First-principles data

formula, theory, remark, result
SrBi2Ta2O9(100) [Cmc2_1]/KTaO3(100) [Pm-3m] junction, r2SCAN+rVV10, -, work of interfacial separation 1.02 J m-2; shortest interatomic distance across the interface 2.13 angstrom; interfacial dipole 2.41 eV
Nb6C5(021) [C2/m]/TaN(10-10) [P-6m2] junction, r2SCAN+rVV10, -, work of interfacial separation 2.38 J m-2; shortest interatomic distance across the interface 2.02 angstrom; work function of the film minus that of the substrate -2.11 eV
SmRh(110) [Pm-3m]/RbDyO2(10-14) [R-3m] junction, r2SCAN+rVV10, this method failed a lab check: work of separation, work of interfacial separation 1.19 J m-2
Al(100) [Fm-3m]/ThN(100) [Fm-3m] junction, r2SCAN+rVV10, -, work of interfacial separation 1.88 J m-2; shortest interatomic distance across the interface 2.01 angstrom; work function of the film minus that of the substrate 1.85 eV
Si3Ge(112) [P-4m2] [diamond structure (110)]/La2TiO5(001) [Pnma] junction, r2SCAN+rVV10, -, work of interfacial separation 1.79 J m-2; shortest interatomic distance across the interface 1.67 angstrom; interfacial dipole 2.42 eV
Ta(110)/TiAl-terminated Ti3AlN(001) interface, r2SCAN+rVV10, -, work of separation (WoS) 3.58 J m-2; work of adhesion (limited to the metal's work of cohesion) 3.58 J m-2; angle of contact 75 deg; interface distance d_int 2.35 angstrom
R-3m NaTmS2(10-11) on Ia-3 Y2O3(110), r2SCAN+rVV10, -, work of interfacial separation 1.14 J m-2; shortest interatomic distance across the interface 2.17 angstrom; interfacial dipole 1.35 eV
Li2O(111) [Fm-3m]/Al4C3(0001) [R-3m] junction, r2SCAN+rVV10, -, work of interfacial separation 1.73 J m-2; shortest interatomic distance across the interface 2.02 angstrom; interfacial dipole -3.21 eV
Fm-3m NaCl(100) on R-3m KTbS2(10-14), r2SCAN+rVV10, -, work of interfacial separation 0.250 J m-2; shortest interatomic distance across the interface 3.00 angstrom; interfacial dipole -0.414 eV
Ca(111)/B-terminated ScB2(0001) interface, r2SCAN+rVV10, -, work of separation (WoS) 3.45 J m-2; angle of contact 0 deg; interface distance d_int 1.91 angstrom
Th(111) [Fm-3m]/TaTe2(20-1) [C2/m] junction, r2SCAN+rVV10, -, work of interfacial separation 1.92 J m-2; shortest interatomic distance across the interface 3.16 angstrom; work function of the film minus that of the substrate -1.36 eV
MgS(100) [Fm-3m]/BaAu2P4(111) [Fddd] junction, r2SCAN+rVV10, -, work of interfacial separation 0.61 J m-2; shortest interatomic distance across the interface 2.34 angstrom; interfacial dipole -0.01 eV
TiN(100) [Fm-3m]/KLaS2(10-14) [R-3m] junction, r2SCAN+rVV10, this method failed a lab check: work of separation, work of interfacial separation 0.607 J m-2
Ru(0001)/Nb2O5(111) interface, r2SCAN+rVV10, this method failed a lab check: a work of adhesion's change between two substrates, work of separation (WoS) 1.62 J m-2; work of adhesion (limited to the metal's work of cohesion) 1.62 J m-2; angle of contact 120 deg
PbZrO3(001) [Pbam]/GaSb(100) [F-43m] junction, r2SCAN+rVV10, -, work of interfacial separation 1.13 J m-2; shortest interatomic distance across the interface 1.87 angstrom; interfacial dipole -1.22 eV
Pmn21 Cu2ZnSiS4(010) on P42/ncm AuI(001), r2SCAN+rVV10, -, work of interfacial separation 0.22 J m-2; shortest interatomic distance across the interface 3.45 angstrom; interfacial dipole 0.10 eV
Si3N4(10-10) [P31c]/BN(110) [F-43m] junction, r2SCAN+rVV10, -, work of interfacial separation 1.41 J m-2; shortest interatomic distance across the interface 1.49 angstrom; interfacial dipole 0.756 eV
LiH(100) [Fm-3m]/Ge(100) [Fd-3m] junction, r2SCAN+rVV10, -, work of interfacial separation 0.793 J m-2; shortest interatomic distance across the interface 1.87 angstrom; interfacial dipole -2.25 eV
"Cu3VS4(110) [P-43m]/RbLaO2(10-14) [R-3m] junction, lattice match 2", r2SCAN+rVV10, -, work of interfacial separation 0.875 J m-2; shortest interatomic distance across the interface 1.80 angstrom; interfacial dipole 3.09 eV
R-3c GaBO3(10-11) on P63/mmc Na3P(10-10), r2SCAN+rVV10, -, work of interfacial separation 1.14 J m-2; shortest interatomic distance across the interface 1.85 angstrom; interfacial dipole 1.37 eV
NiAs(10-10) [P6_3/mmc]/Cu2GeTe3(010) [Imm2] junction, r2SCAN+rVV10, -, work of interfacial separation 0.608 J m-2; shortest interatomic distance across the interface 2.36 angstrom; work function of the film minus that of the substrate 0.413 eV
Sr2Ge(001) [Pnma]/RuAl2(101) [Fddd] junction, r2SCAN+rVV10, -, work of interfacial separation 1.64 J m-2; shortest interatomic distance across the interface 2.71 angstrom; interfacial dipole -2.69 eV
RbGeI3(110) [Pm-3m]/Ge(110) [Fd-3m] junction, r2SCAN+rVV10, -, work of interfacial separation 0.599 J m-2; shortest interatomic distance across the interface 2.66 angstrom; interfacial dipole 0.574 eV
LaNi2(110) [Fd-3m]/Zn2SiO4(11-20) [R-3] junction, r2SCAN+rVV10, this method failed a lab check: work of separation, work of interfacial separation 2.48 J m-2